S<sub>0.53</sub>As<sub>0.29</sub>Ga<sub>0.18</sub> glass / r2SCAN+rVV10 (remark: a learned potential made the glass; this method failed its lab check; its conductivities tend to be low) / Allen-Feldman thermal conductivity at 100 K 0.187 W/(m K) / Allen-Feldman thermal conductivity at 150 K 0.207 W/(m K) / Allen-Feldman thermal conductivity at 200 K 0.217 W/(m K) / Allen-Feldman thermal conductivity at 250 K 0.222 W/(m K) / Allen-Feldman thermal conductivity at 400 K 0.229 W/(m K) / Allen-Feldman thermal conductivity at 500 K 0.231 W/(m K)
amorphous Al oxynitride with 40% N / r2SCAN+rVV10 (remark: a learned potential made the glass; this method failed its lab check; its conductivities tend to be low) / Allen-Feldman thermal conductivity at 100 K 0.574 W/(m K) / Allen-Feldman thermal conductivity at 150 K 0.934 W/(m K) / Allen-Feldman thermal conductivity at 200 K 1.21 W/(m K) / Allen-Feldman thermal conductivity at 250 K 1.42 W/(m K) / Allen-Feldman thermal conductivity at 400 K 1.76 W/(m K) / Allen-Feldman thermal conductivity at 500 K 1.87 W/(m K)
amorphous Si60La26Al14 oxide / r2SCAN+rVV10 (remark: a learned potential made the glass; this method failed its lab check; its conductivities tend to be low) / Allen-Feldman thermal conductivity at 600 K 0.853 W/(m K)
Te<sub>0.59</sub>Sb<sub>0.41</sub> glass / r2SCAN+rVV10 (remark: a learned potential made the glass; this method failed its lab check; its conductivities tend to be low) / Allen-Feldman thermal conductivity at 100 K 0.150 W/(m K) / Allen-Feldman thermal conductivity at 150 K 0.157 W/(m K) / Allen-Feldman thermal conductivity at 200 K 0.159 W/(m K) / Allen-Feldman thermal conductivity at 250 K 0.160 W/(m K) / Allen-Feldman thermal conductivity at 400 K 0.161 W/(m K) / Allen-Feldman thermal conductivity at 500 K 0.162 W/(m K)
amorphous In39Sn39Ge22 oxide / r2SCAN+rVV10 (remark: a learned potential made the glass; this method failed its lab check; its conductivities tend to be low) / Allen-Feldman thermal conductivity at 100 K 0.415 W/(m K) / Allen-Feldman thermal conductivity at 150 K 0.546 W/(m K) / Allen-Feldman thermal conductivity at 200 K 0.636 W/(m K) / Allen-Feldman thermal conductivity at 250 K 0.698 W/(m K) / Allen-Feldman thermal conductivity at 400 K 0.796 W/(m K) / Allen-Feldman thermal conductivity at 500 K 0.825 W/(m K)
hafnium barium oxynitride glass (Hf<sub>0.73</sub>Ba<sub>0.27</sub>O<sub>0.709</sub>N<sub>0.681</sub>) / r2SCAN+rVV10 (remark: a learned potential made the glass; this method failed its lab check; its conductivities tend to be low) / Allen-Feldman thermal conductivity at 100 K 0.341 W/(m K) / Allen-Feldman thermal conductivity at 150 K 0.436 W/(m K) / Allen-Feldman thermal conductivity at 200 K 0.507 W/(m K) / Allen-Feldman thermal conductivity at 250 K 0.559 W/(m K) / Allen-Feldman thermal conductivity at 400 K 0.644 W/(m K) / Allen-Feldman thermal conductivity at 500 K 0.670 W/(m K)
amorphous Zr90Hf10 oxide / r2SCAN+rVV10 (remark: a learned potential made the glass; this method failed its lab check; its conductivities tend to be low) / Allen-Feldman thermal conductivity at 100 K 0.486 W/(m K) / Allen-Feldman thermal conductivity at 150 K 0.704 W/(m K) / Allen-Feldman thermal conductivity at 200 K 0.860 W/(m K) / Allen-Feldman thermal conductivity at 250 K 0.969 W/(m K) / Allen-Feldman thermal conductivity at 400 K 1.14 W/(m K) / Allen-Feldman thermal conductivity at 500 K 1.19 W/(m K)